First-principles data

With r2SCAN+U, we obtain for trigonal Cr$_2$GaNaO$_4$ in P$\bar{3}$m1 a largest local moment of 2.41 μB, a magnetisation μ$_{0M}$ of 0.00 T, a spin polarization ratio at the Fermi energy (absolute value) of 0.00 % and an energy of the lowest non-ferromagnetic order relative to the ferromagnetic state of -26 meV per magnetic atom.